Simulation summary

RaGeO3 (space group C2/c), gap: G0W0 by the Bethe-Salpeter equation (on r2SCAN's bands, from G0W0's gap) => computed E_opt (lowest bright exciton, QP gap from G0W0) 5.68 eV
rhombohedral NaAsF6 (space group R-3), gap: G0W0 by the Bethe-Salpeter equation (on r2SCAN's bands, from G0W0's gap) => computed E_opt (lowest bright exciton, QP gap from G0W0) 8.89 eV